We ran HSE06 on Zn2FeSbO6 (space group P21/m) and found that its computed E_g^dir is 3.51 eV and its computed E_gap with SO coupling is 3.42 eV.
When OsSi2 (osmium disilicide) (space group C2/m) is calculated with r2SCAN with spin–orbit coupling (remark: The undoped crystal's own electrons and holes change the coefficient by 10 μV/K or more up to 10²⁰ per cm³ at 300 K, up to 10²⁰ at 600 K and up to 10²¹ at 900 K, and the second set's often at heavier doping and lower temperature too. Those values hang on the overlap, and on giving electrons and holes the same relaxation time. HSE06 gives these bands a gap of 0.24 eV), the 300 K thermoelectric power (TEP) without doping is 42 uV/K, the 600 K thermoelectric power (TEP) without doping is 42 uV/K and the 900 K thermoelectric power (TEP) without doping is 39 uV/K.
When TaNbAgCl12 (space group P1) is calculated with r2SCAN+D3(BJ), the maximum zone-centre vibrational frequency of the computational cell is 409.9 1/cm and the mixing energy relative to Ta2AgCl12 and Nb2AgCl12 in the P-1 structure is -0.051 meV per atom.
We ran PBEsol on AuHfMn (space group I4mm) (at the lattice parameters of HfPdMn) and found that its average distance from each atom to its closest neighbor is 2.723 Å and its mean bond length between the Au site and its 14 nearest neighbours is 2.943 Å.
We ran r2SCAN+rVV10 on BiInS2Te (space group P2_1/m) and found that its m*_e (∥ layers) is 0.37 m₀, its density-of-states mass of conduction electrons is 0.63 m₀, its effective density of states at the conduction band edge at 300 K is 1.3e+19 cm^-3, its energy difference between the first and second conduction bands is 0.33 eV, its effective hole mass is 0.73 m₀ and its in-plane hole mass is 0.83 m₀.
When the (010) facet of C2TiV2 (space group Immm) (8.0 Å thick layer) is calculated with HISS (remark: doubtful: it includes the strain energy of another functional's geometry), the γ_surf is 2.54 J/m^2.
We ran r2SCAN+rVV10 with HSE06 band edges on I4mm BaSrTi2O6(110) [perovskite (100)] contacted by P-6m2 WC(10-10) (remark: this method failed a lab check: a barrier's change between two metals on one substrate) and found that its E_c − E_F at the interface is 1.40 eV and its E_F − E_v at the interface is 1.90 eV.
We ran r2SCAN+rVV10 on Ga2Te3 (gallium(III) telluride) (space group C2/m) and found that its computed E_g^dir is 0.44 eV and its computed E_gap with SO coupling is 0.40 eV. In experiments on Ga2Te3 (sphalerite type, F-43m), the band gap is 1.1 eV.